First-principles data

derived from HSE06, and from the study of self-trapping (r2SCAN+rVV10, with the carrier's self-interaction removed), with any spin-orbit correction gives C5H9ON [P21/c, #14] a computed band gap, with any spin-orbit shift, less the depth of the self-trapped hole's level of 2.49 eV.
derived from HSE06, and from the study of self-trapping (r2SCAN, with the carrier's self-interaction removed), with any spin-orbit correction predicts that β-AlNaO2 has a computed band gap, with any spin-orbit shift, less the depth of the self-trapped hole's level of 3.72 eV.
derived from HSE06, and from the study of self-trapping (r2SCAN, with the carrier's self-interaction removed), with any spin-orbit correction gives Zn7SnS8H8Cl8 [P1, #1] a computed band gap, with any spin-orbit shift, less the depth of the self-trapped hole's level of 1.95 eV.